Calculated properties

At the DFT (r2SCAN) level, rutile ZnF$_{2}$ (P4$_{2}$/mnm, No. 136) shows a formation energy per atom of -2.6 eV per atom. As measured, it has a formation enthalpy of -764.4 kJ/mol (298 K, fluorine bomb calorimetry).
At the DFT (r2SCAN) level, RbGdMnS$_{3}$ (Cmcm, No. 63) shows a site-averaged Gd spin moment (incl. induced contributions) of 6.98 μB and a site-averaged Mn spin moment (incl. induced contributions) of 4.85 μB.
At the DFT (r2SCAN) level, cubic Na$_{3}$PS$_{4}$ shows an ε$_{inf}$ of 3.91, an ε$_{ionic}$ of 7.24, a refractive index n of 1.98, a linear birefringence of 0.000, a reflectivity below the band gap of 0.108 and an electronic polarizability of 20.0 Å³ per formula unit.
At the DFT (r2SCAN) level, La$_{3}$Co$_{2}$Sn$_{7}$ (Cmmm, No. 65) shows an unscreened plasma frequency of 3.01 eV, a root-mean-square Fermi velocity of 3.79 ×10⁵ m/s, a λ × ρ$_{0}$ of 23.5 ×10⁻¹⁶ Ω m², a minimum plasma frequency of 1.90 eV, a largest principal value of ω$_{p}$ of 3.66 eV and a ρλ product along the best axis of 16.5 ×10⁻¹⁶ Ω m².
At the r2SCAN with HSE06 band edges level, OsTi on top of a-HfO$_{2}$ (remark: a learned potential made the glass; doubtful) shows a p-type barrier height of 4.19 eV.
According to r2SCAN+rVV10, non-crystalline Al$_{2}$O$_{3}$–Li$_{2}$O–TiO$_{2}$ (59.3 mol% Al$_{2}$O$_{3}$, 17.7 mol% Li$_{2}$O, 23 mol% TiO$_{2}$) (remark: a learned potential made the glass) has a mass density (ρ) of 3.08 g/cc.
At the DFT (r2SCAN) level, HfP$_{2}$ (P4/nmm, No. 129) shows a DOS(E$_{F}$) of 0.33 per eV per atom.
At the r2SCAN+rVV10 level, K2NpBr2Cl4 (C2/m) shows a formation energy per atom of -2.1 eV per atom.